SrBiMn2O6 (space group Cm, No. 8) was studied in r2SCAN+U, where its plasma energy equals 3.12 eV, its vF,rms equals 6.27 ×10⁵ m/s, its ρ0λ product equals 32.2 ×10⁻¹⁶ Ω m², its lowest plasma frequency ωp equals 2.93 eV, its largest principal plasma frequency equals 3.38 eV and its ρ × λ (best axis) equals 30.6 ×10⁻¹⁶ Ω m².
LaZrP2 (space group R-3m) was studied in DFT (r2SCAN), where its plasma energy equals 4.52 eV, its vF,rms equals 6.68 ×10⁵ m/s, its ρ0λ product equals 16.6 ×10⁻¹⁶ Ω m², its lowest plasma frequency ωp equals 4.36 eV, its largest principal plasma frequency equals 4.60 eV and its ρ × λ (best axis) equals 16.2 ×10⁻¹⁶ Ω m².
ScHfPt2 (space group Cmcm, No. 63) was studied in DFT (r2SCAN), where its plasma energy equals 4.04 eV, its vF,rms equals 4.63 ×10⁵ m/s, its ρ0λ product equals 15.6 ×10⁻¹⁶ Ω m², its lowest plasma frequency ωp equals 2.11 eV, its largest principal plasma frequency equals 5.99 eV and its ρ × λ (best axis) equals 7.42 ×10⁻¹⁶ Ω m².
Ta3V8Pt (space group R3m, No. 160) was studied in DFT (r2SCAN), where its plasma energy equals 3.15 eV, its vF,rms equals 2.50 ×10⁵ m/s, its ρ0λ product equals 14.6 ×10⁻¹⁶ Ω m², its lowest plasma frequency ωp equals 2.87 eV, its largest principal plasma frequency equals 3.28 eV and its ρ × λ (best axis) equals 13.4 ×10⁻¹⁶ Ω m².
RuRhPt (space group I4mm) was studied in DFT (r2SCAN), where its plasma energy equals 7.71 eV, its vF,rms equals 6.19 ×10⁵ m/s, its ρ0λ product equals 5.32 ×10⁻¹⁶ Ω m², its lowest plasma frequency ωp equals 6.20 eV, its largest principal plasma frequency equals 8.36 eV and its ρ × λ (best axis) equals 4.43 ×10⁻¹⁶ Ω m².
Within DFT (r2SCAN), Y4PtAsS2 (space group P2/m) is found to have a plasma energy of 2.61 eV, a vF,rms of 3.48 ×10⁵ m/s, a ρ0λ product of 26.7 ×10⁻¹⁶ Ω m², a lowest plasma frequency ωp of 2.17 eV, a largest principal plasma frequency of 2.91 eV and a ρ × λ (best axis) of 21.6 ×10⁻¹⁶ Ω m².
Within DFT (r2SCAN), LaBiRu2O7 (space group Imma) is found to have a plasma energy of 1.18 eV, a vF,rms of 1.84 ×10⁵ m/s, a ρ0λ product of 78.4 ×10⁻¹⁶ Ω m², a lowest plasma frequency ωp of 1.03 eV, a largest principal plasma frequency of 1.26 eV and a ρ × λ (best axis) of 66.3 ×10⁻¹⁶ Ω m².
Within DFT (r2SCAN), ScRhIrZn (space group F-43m, No. 216) is found to have a plasma energy of 6.14 eV, a vF,rms of 6.97 ×10⁵ m/s and a ρ0λ product of 9.37 ×10⁻¹⁶ Ω m².
Within r2SCAN+rVV10, C20H20F6O4PS12 (space group P-1, No. 2) is found to have a plasma energy of 0.72 eV, a vF,rms of 1.66 ×10⁵ m/s, a ρ0λ product of 169 ×10⁻¹⁶ Ω m², a lowest plasma frequency ωp of 0.02 eV, a largest principal plasma frequency of 1.16 eV and a ρ × λ (best axis) of 71.5 ×10⁻¹⁶ Ω m².
Y2CuSi3 (space group Fmmm, No. 69) was studied in DFT (r2SCAN), where its plasma energy equals 3.06 eV, its vF,rms equals 5.00 ×10⁵ m/s, its ρ0λ product equals 28.3 ×10⁻¹⁶ Ω m², its lowest plasma frequency ωp equals 2.95 eV, its largest principal plasma frequency equals 3.24 eV and its ρ × λ (best axis) equals 25.6 ×10⁻¹⁶ Ω m².
NpNiSi3 (space group I4mm, No. 107) was studied in DFT (r2SCAN), where its plasma energy equals 3.99 eV, its vF,rms equals 5.61 ×10⁵ m/s, its ρ0λ product equals 19.6 ×10⁻¹⁶ Ω m², its lowest plasma frequency ωp equals 2.46 eV, its largest principal plasma frequency equals 4.56 eV and its ρ × λ (best axis) equals 15.9 ×10⁻¹⁶ Ω m².
MgNi2As2 (space group C2/m, No. 12) was studied in DFT (r2SCAN), where its plasma energy equals 4.63 eV, its vF,rms equals 5.41 ×10⁵ m/s, its ρ0λ product equals 13.0 ×10⁻¹⁶ Ω m², its lowest plasma frequency ωp equals 3.97 eV, its largest principal plasma frequency equals 5.30 eV and its ρ × λ (best axis) equals 10.5 ×10⁻¹⁶ Ω m².
Hf4ZnGa3 (space group Pmm2, No. 25) was studied in DFT (r2SCAN), where its plasma energy equals 4.10 eV, its vF,rms equals 4.80 ×10⁵ m/s, its ρ0λ product equals 14.4 ×10⁻¹⁶ Ω m², its lowest plasma frequency ωp equals 2.97 eV, its largest principal plasma frequency equals 5.53 eV and its ρ × λ (best axis) equals 7.67 ×10⁻¹⁶ Ω m².
Within DFT (r2SCAN), HfNbMo (space group Amm2) is found to have a plasma energy of 3.93 eV, a vF,rms of 3.51 ×10⁵ m/s, a ρ0λ product of 12.1 ×10⁻¹⁶ Ω m², a lowest plasma frequency ωp of 2.26 eV, a largest principal plasma frequency of 4.62 eV and a ρ × λ (best axis) of 8.83 ×10⁻¹⁶ Ω m².
Within DFT (r2SCAN), YScTa2Ge2 (space group P4mm, No. 99) is found to have a plasma energy of 3.48 eV, a vF,rms of 5.08 ×10⁵ m/s, a ρ0λ product of 22.4 ×10⁻¹⁶ Ω m², a lowest plasma frequency ωp of 2.11 eV, a largest principal plasma frequency of 3.99 eV and a ρ × λ (best axis) of 17.9 ×10⁻¹⁶ Ω m².
Within DFT (r2SCAN), Sc2InGe2 (space group P4/mbm, No. 127) is found to have a plasma energy of 3.40 eV, a vF,rms of 3.98 ×10⁵ m/s, a ρ0λ product of 18.2 ×10⁻¹⁶ Ω m², a lowest plasma frequency ωp of 3.22 eV, a largest principal plasma frequency of 3.49 eV and a ρ × λ (best axis) of 17.7 ×10⁻¹⁶ Ω m².
Within DFT (r2SCAN), CoNi5Pt2 (space group C2/m) is found to have a plasma energy of 5.07 eV, a vF,rms of 3.41 ×10⁵ m/s, a ρ0λ product of 9.17 ×10⁻¹⁶ Ω m², a lowest plasma frequency ωp of 4.91 eV, a largest principal plasma frequency of 5.29 eV and a ρ × λ (best axis) of 8.58 ×10⁻¹⁶ Ω m².
Within DFT (r2SCAN), Sc3GaB4 (space group Pmmm, No. 47) is found to have a plasma energy of 4.02 eV, a vF,rms of 5.25 ×10⁵ m/s, a ρ0λ product of 17.1 ×10⁻¹⁶ Ω m², a lowest plasma frequency ωp of 3.36 eV, a largest principal plasma frequency of 4.93 eV and a ρ × λ (best axis) of 11.2 ×10⁻¹⁶ Ω m².
Within DFT (r2SCAN), LaY2Cu2Ga2 (space group R-3m, No. 166) is found to have a plasma energy of 2.20 eV, a vF,rms of 3.28 ×10⁵ m/s, a ρ0λ product of 35.1 ×10⁻¹⁶ Ω m², a lowest plasma frequency ωp of 2.10 eV, a largest principal plasma frequency of 2.25 eV and a ρ × λ (best axis) of 32.9 ×10⁻¹⁶ Ω m².
HfMnNi6 (space group P4/mmm, No. 123) was studied in DFT (r2SCAN), where its plasma energy equals 3.53 eV, its vF,rms equals 3.35 ×10⁵ m/s, its ρ0λ product equals 16.9 ×10⁻¹⁶ Ω m², its lowest plasma frequency ωp equals 2.34 eV, its largest principal plasma frequency equals 3.99 eV and its ρ × λ (best axis) equals 13.9 ×10⁻¹⁶ Ω m².
RuIrTe4 (space group P2/m, No. 10) was studied in DFT (r2SCAN), where its plasma energy equals 3.09 eV, its vF,rms equals 3.71 ×10⁵ m/s, its ρ0λ product equals 20.3 ×10⁻¹⁶ Ω m², its lowest plasma frequency ωp equals 2.86 eV, its largest principal plasma frequency equals 3.39 eV and its ρ × λ (best axis) equals 18.3 ×10⁻¹⁶ Ω m².
Ba2Pt2Sb (space group C2/c, No. 15) was studied in r2SCAN+rVV10, where its plasma energy equals 2.24 eV, its vF,rms equals 2.88 ×10⁵ m/s, its ρ0λ product equals 31.2 ×10⁻¹⁶ Ω m², its lowest plasma frequency ωp equals 1.62 eV, its largest principal plasma frequency equals 2.77 eV and its ρ × λ (best axis) equals 23.2 ×10⁻¹⁶ Ω m².
Ba2Pd4In3Sb (space group P-4m2) was studied in DFT (r2SCAN), where its plasma energy equals 3.75 eV, its vF,rms equals 5.62 ×10⁵ m/s, its ρ0λ product equals 20.4 ×10⁻¹⁶ Ω m², its lowest plasma frequency ωp equals 2.20 eV, its largest principal plasma frequency equals 4.33 eV and its ρ × λ (best axis) equals 15.3 ×10⁻¹⁶ Ω m².
Within DFT (r2SCAN), SrAgAl3 (space group Cmcm, No. 63) is found to have a plasma energy of 4.66 eV, a vF,rms of 7.28 ×10⁵ m/s, a ρ0λ product of 17.6 ×10⁻¹⁶ Ω m², a lowest plasma frequency ωp of 4.31 eV, a largest principal plasma frequency of 4.94 eV and a ρ × λ (best axis) of 16.5 ×10⁻¹⁶ Ω m².